{"compound": "Ag₃Au₂Sn", "space_group": "R32, #155", "method": "r2SCAN, intrinsic part, bands filled at 300 K", "remark": "two meshes differ by 19", "r²SCAN intrinsic SHC for a spin current polarized along its flow direction [ħ/e S/cm]": 29}
{"compound": "Ti4Se", "space_group": "P2/c", "method": "r2SCAN, intrinsic part, bands filled at 300 K", "r²SCAN intrinsic SHC for a spin current polarized along its flow direction [ħ/e S/cm]": 33, "spin Hall conductivity (r2SCAN) [ħ/e S/cm]": -38}